{"compound": "PbCd3Te4", "space_group": "R3m", "method": "r²SCAN", "volume [Å3/atom]": 38.0}
{"compound": "CuPdBiSe3", "space_group": "P212121", "method": "HSE", "calculated Eg^dir [eV]": 1.216}
{"compound": "Be0.375Zn0.625SiN2", "space_group": "Pna21", "system": "random alloy", "method": "HSE", "energy gap Eg from the VBM to the CB valley at k ≈ (0, 0.35, 0) [eV]": 6.49}
{"compound": "Zn3SiS2F6", "space_group": "P-3m1", "method": "HSE06+D3", "unit cell dimension a [angstrom]": 7.110, "length of lattice vector c [angstrom]": 4.453, "D_calc [g/cm^3]": 3.426, "average nearest-neighbour interatomic distance [angstrom]": 1.897}